DFT results

ordered Zr0.5Ti1.5Mo3Cr (space group R3m) by hybrid DFT (HSE06) → unit cell volume (hexagonal axes, 36 atoms) 577.8 Å³
PbIrO3 (space group Fd-3m) by DFT-PBE → unit cell volume 1111 Å³, number of formula units Z 16
LaNi2Ga2 (space group Fddd) by DFT (r2SCAN) → unit cell volume 708.4 Å³, number of atoms in the cell 40, volume per atom 17.71 Å³
Ti5Si3 (space group P6_3/mcm) by PET-OMat (a learned potential that was trained on PBE), at its own relaxed structure and not DFT's → unit cell volume (16 atoms) 247.7 Å³